Simulation summary

SevenNet-l3i5 (machine-learned potential) gives ScYAl2O6 (I-42m) a cell volume of 199.2 Å³ and a number of atoms in the cell of 20. DFT (PBEsol) gives W$_{8}$Cr (I4/mmm) a cell volume of 274.5 Å³ and a number of formula units Z of 2. DFT (r2SCAN) predicts that Pb$_{3}$Mg$_{3}$S$_{2}$Se$_{4}$ (Cm) has a cell volume of 727.9 Å³ and a number of atoms in the cell of 24. MS-B86bl predicts that Co$_{3}$RhSi$_{8}$ (Pm$\bar{3}$m) has a cell volume of 157.9 Å³, a number of formula units Z of 1 and a volume per atom of 13.16 Å³. r2SCAN+rVV10 gives U$_{2}$CSe$_{2}$ (Pnma) a cell volume of 410.0 Å³ and a number of atoms in the cell of 20. rVV10 predicts that CuAl$_{3}$ (Pm$\bar{3}$n) has a cell volume (Z = 2) of 123.4 Å³ and a volume per atom of 15.42 Å³. DFT (r2SCAN) predicts that BaVC (P4mm) has a cell volume (Z = 12) of 965.2 Å³. DFT (PBE) predicts that Na6O2BrI (P4/mmm) has a cell volume (10 atoms) of 204.4 Å³ and a volume per atom of 20.44 Å³. GFN1-xTB (tight binding) gives W$_{4}$SSe$_{7}$ (P3m1) a cell volume of 223.0 Å³ and a number of formula units Z of 1. WC predicts that Mg$_{3}$ZnSe$_{4}$ (P$\bar{4}$3m) has a cell volume (8 atoms) of 201.6 Å³. DFT (r2SCAN) gives RbCaAs (P4/nmm) a cell volume of 210.2 Å³, a number of atoms in the cell of 6 and a volume per atom of 35.04 Å³. DFT (r2SCAN) gives SrRuO$_{3}$ (P6$_{3}$/mmc) a cell volume (20 atoms) of 253.1 Å³ and a volume per atom of 12.65 Å³. MACE-MPA-0+D3(BJ) (machine-learned potential) predicts that MgLa$_{2}$TiO$_{6}$ (C2/m) has a cell volume of 243.1 Å³ and a number of atoms in the cell of 20. DFT (r2SCAN) predicts that bcc In has a cell volume (2 atoms) of 53.52 Å³. DFT (PBE) gives VS (P6$_{3}$mc) a cell volume (Z = 8) of 216.2 Å³ and a volume per atom of 13.51 Å³. DFT (PBE) gives HfZr$_{3}$O$_{8}$ (Amm2) a cell volume (24 atoms) of 275.2 Å³. DFT (PBEsol) predicts that GeSn5N8 (F-43m) has a cell volume of 708.8 Å³ and a number of atoms in the cell of 56. DFT (r2SCAN) gives AlB2-type MgB$_{2}$ (P6/mmm) a cell volume of 28.65 Å³ and a number of atoms in the cell of 3. Stillinger-Weber (force field) predicts that Cd$_{4}$ZnS$_{4}$Te (R3m) has a cell volume (hexagonal axes, 30 atoms) of 758.0 Å³ and a volume per atom of 25.27 Å³. SevenNet-l3i5 (machine-learned potential) predicts that Li$_{4}$AgAu$_{3}$Se$_{4}$ (C2/m) has a cell volume (Z = 2) of 539.2 Å³ and a volume per atom of 22.47 Å³. hybrid DFT (HSE06) predicts that AlGaB2Sb3As (Pm) has a cell volume of 174.3 Å³ and a number of atoms in the cell of 8. vdW-DF2 predicts that C$_{16}$H$_{22}$Br$_{6}$F$_{2}$Sb$_{2}$Sn (P$\bar{1}$) has a cell volume of 735.7 Å³, a number of formula units Z of 1 and a volume per atom of 15.01 Å³. r2SCAN+rVV10 predicts that LiBa2LuSi2 (P-4m2) has a cell volume of 172.4 Å³ and a number of atoms in the cell of 6. SevenNet-0+D3(BJ) (machine-learned potential) gives CsRbAg$_{2}$Te$_{2}$ (P$\bar{3}$m1) a cell volume (6 atoms) of 208.6 Å³.